Calculated properties

## hexagonal PbAgDy (P6<sub>3</sub>mc, no. 186)
CHGNet 0.3.0 (machine-learned potential) results
cell volume V: 150.3 Å³
number of formula units Z: 2

## monoclinic ZnAg<sub>2</sub>AsSe<sub>2</sub>S<sub>2</sub> (C2, no. 5)
r2SCAN results
unit-cell volume (Z = 2): 380.8 Å³

## orthorhombic Al<sub>2</sub>TiB<sub>4</sub> (Immm, no. 71)
PBEsol results
unit cell volume (Z = 2): 128.5 Å³

## cubic MnS (Fm-3m, no. 225)
BLYP results
remark: not the ground state
conventional cell volume (8 atoms): 145.9 Å³
volume per atom: 18.24 Å³

## cubic Li<sub>3</sub>NaF<sub>4</sub> (Pm-3m, no. 221)
r2SCAN results
volume of the conventional unit cell: 74.30 Å³
number of formula units Z: 1

## rhombohedral Al<sub>2</sub>In<sub>3</sub>P<sub>2</sub>Sb<sub>3</sub> (R3m, no. 160)
r2SCAN results
volume of the conventional unit cell (hexagonal axes): 869.2 Å³
number of formula units Z: 3
volume per atom: 28.97 Å³

## orthorhombic FeNi<sub>3</sub> (Pmmn, no. 59)
PBEsol results
conventional cell volume (8 atoms): 84.60 Å³

## ScAu2 (I4/mmm)
rev-vdW-DF2 results
cell volume V (Z = 2): 109.6 Å³

## orthorhombic AuLi<sub>2</sub>NaO<sub>2</sub> (Pnnm, no. 58)
r2SCANh results
cell volume V (Z = 2): 145.7 Å³

## monoclinic NpLi<sub>3</sub>Ge<sub>2</sub>Se<sub>6</sub> (C2/m, no. 12)
r2SCAN results
conventional cell volume: 523.2 Å³
number of atoms in the cell: 24
volume per atom: 21.80 Å³

## YScZr6Cu4 (I4mm)
HSE06 results
volume of the unit cell: 482.5 Å³
number of formula units Z: 2
volume per atom: 20.11 Å³

## Cu2ZnSnSe3S (Cm)
BEEF-vdW results
cell volume V (Z = 2): 377.8 Å³

## triclinic Zn<sub>13</sub>Ni<sub>2</sub> (P-1, no. 2)
r2SCAN results
unit cell volume: 206.0 Å³
number of formula units Z: 1

## tetragonal GaMoHf (P4/nmm, no. 129)
TM results
unit-cell volume: 103.0 Å³
number of atoms in the cell: 6

## tetragonal PbHg<sub>2</sub>BeS<sub>4</sub> (P-42m, no. 111)
r2SCAN results
cell volume: 195.0 Å³
number of atoms in the cell: 8
volume per atom: 24.38 Å³

## orthorhombic ZnAu<sub>3</sub> (Cmmm, no. 65)
r2SCAN+D3(BJ)-ATM+SOC results
remark: doubtful: it relaxed to a cell whose proportions differ from the given one's by over 8%
volume of the unit cell: 132.3 Å³
number of formula units Z: 2

## orthorhombic RhLi<sub>2</sub>Cs<sub>2</sub>O<sub>4</sub> (Immm, no. 71)
PBEsol results
unit-cell volume (18 atoms): 281.7 Å³
volume per atom: 15.65 Å³

## rhombohedral Sc<sub>2</sub>AsO (R-3m, no. 166)
MACE-MPA-0 (machine-learned potential) results
volume of the conventional unit cell (hexagonal axes): 189.9 Å³
number of atoms in the cell: 12

## monoclinic SnHgAg<sub>2</sub>SeS<sub>3</sub> (Cm, no. 8)
r2SCAN results
volume of the conventional unit cell (Z = 2): 407.8 Å³

## Pd3In2 (Fddd)
r2SCAN results
unit cell volume: 703.4 Å³
number of formula units Z: 8
volume per atom: 17.58 Å³

## RbAg3Br6 (Cmmm)
PBEsol results
volume of the conventional unit cell (20 atoms): 591.0 Å³

## cubic CsNaTe (F-43m, no. 216)
PBEsol results
unit-cell volume: 553.4 Å³
number of formula units Z: 4

## antifluorite Li<sub>2</sub>S
PBEsol results
unit cell volume: 180.8 Å³
number of atoms in the cell: 12
volume per atom: 15.07 Å³

## cubic Sn<sub>3</sub>Pb<sub>4</sub>Rh<sub>3</sub> (Im-3m, no. 229)
r2SCAN results
conventional cell volume: 904.0 Å³
number of formula units Z: 4

## Y2PdMn3Ga4 (P-4m2)
HSE12s results
volume of the unit cell (Z = 1): 197.4 Å³

## trigonal B<sub>3</sub>As<sub>2</sub>Sb (P3m1, no. 156)
MACE-MPA-0 (machine-learned potential) results
unit cell volume (Z = 1): 92.22 Å³

## hexagonal La<sub>2</sub>O<sub>2</sub>S
PET-OMAD-S (machine-learned potential) results
volume of the unit cell: 98.04 Å³
number of formula units Z: 1

## rhombohedral InAlY<sub>2</sub>N<sub>4</sub> (R3m, no. 160)
MACE-MPA-0+D3(BJ) (machine-learned potential) results
unit-cell volume (hexagonal axes): 299.9 Å³
number of formula units Z: 3
volume per atom: 12.50 Å³

## orthorhombic Zr<sub>2</sub>HfN<sub>3</sub> (Immm, no. 71)
PET-OMAD-S (machine-learned potential) results
unit cell volume (Z = 2): 139.7 Å³
volume per atom: 11.64 Å³

## cubic inverse perovskite Ca<sub>3</sub>GeO
PBEsol results
unit cell volume (Z = 1): 101.8 Å³

## BaHfN2 (P4/nmm)
r2SCAN results
unit cell volume (8 atoms): 143.3 Å³

## monoclinic CuPt<sub>5</sub> (C2/m, no. 12)
r2SCAN results
unit-cell volume (12 atoms): 176.9 Å³